Simulation summary

Formula & Space group & Case & Functional & Remark & Result \\
\hline
Ba₂ThAg₂Se₅ & C2/m & - & MS1 & - & direction-averaged hole mass mh (harmonic mean) 0.587 mₑ \\
ordered Mg₀.₅Zn₀.₅Se & P3m1 & V_Se, Wyckoff position 1a (0, 0, 0.62) & DD-RSH-CAM & further charges may be stable & (2+/0) charge transition level above the VBM 2.36 eV; (2+/0) charge transition level below the CBM 1.24 eV; (0/2-) charge transition level above the VBM 3.52 eV; (0/2-) charge transition level below the CBM 0.08 eV \\
Eu₂IrGa₃ & P6₃/mmc & - & DFT (r2SCAN) & - & G 50.2 GPa; elastic modulus (E) 124 GPa; ν 0.24; volumetric mass density 9.85 g/cm^3; bulk modulus B 77.1 GPa; Ranganathan–Ostoja-Starzewski anisotropy index 0.29 \\
NbIr₈ & I4/mmm & - & hybrid DFT (HSE06) & doubtful: it includes the strain energy of another functional's geometry & formation energy from the elements -0.29 eV atom⁻¹ \\
MgHg₂Cd₈RuS₁₂ & P1 & - & hybrid DFT (HSE06) & - & theoretical band-gap energy 1.45 eV \\
CsMnSb & P4/nmm & using the RbMnSb cell parameters & PBEsol+DMFT & - & largest paramagnetic-state d-shell local moment at long times 4.660 μB; largest instantaneous d-shell magnetic moment 4.698 μB \\
ScAgZn₄ & F4̄3m & - & DFT (r2SCAN) & - & Sc 3d PDOS at EF (states/eV/Sc atom) 1.62; Ag 4d PDOS at EF (states/eV/Ag atom) 0.11; Zn 3d PDOS at EF (states/eV/Zn atom) 0.013 \\
NiAuSn & I4/mmm & - & DFT (PBEsol) & without LO-TO splitting & highest optical phonon frequency at Γ 205 cm⁻¹ \\
AgZnAuSiTe₄ & I4̄ & temperature: 300, bands: hse06, carriers: electrons, doping: 19 & perturbation theory (r2SCAN) & - & clamped-ion permittivity ε∞ used for AMSET transport calculations 11.1 \\
rock salt-type LiF(110) with an In(101) overlayer & - & - & r2SCAN+rVV10 & this method failed a lab check: a work of adhesion's change between two substrates & interface separation energy 0.35 J/m2; work of adhesion (capped at twice the metal surface energy) 0.35 J/m2; contact angle (CA) 109 degrees \\
zinc tetraphosphide & P4₁2₁2 & - & DFT (r2SCAN) & - & NLO coefficient d_powder 0.00 pm/V; largest nonlinear optical coefficient d with fundamental and second harmonic polarised in the same direction 0.00 pm/V \\
Ca₂Sc₂Bi₂S & I4/mmm & - & r2SCAN+rVV10 & - & imaginary part of the dielectric constant due to interband transitions at 0.5 eV 24; imaginary part of the dielectric constant due to interband transitions at 0.75 eV 11; imaginary part of the dielectric constant due to interband transitions at 1 eV 6.1; imaginary part of the dielectric constant due to interband transitions at 1.25 eV 4.7; imaginary part of the dielectric constant due to interband transitions at 1.5 eV 4.7; imaginary part of the dielectric constant due to interband transitions at 2 eV 8.8 \\